First-principles data

Within r2SCAN+rVV10, monoclinic As1 Cu1 K6 O2(100) surface in #12 is found to have a surface ionisation energy IE at the slab's level of DFT of 1.77 eV and a surface χ (same functional as the slab calculation) of 0.65 eV.
Within r2SCAN+rVV10, the (100) surface of GaAlP2 in P-4m2 is found to have a surface ionisation energy IE at the slab's level of DFT of 5.75 eV and a surface χ (same functional as the slab calculation) of 3.90 eV.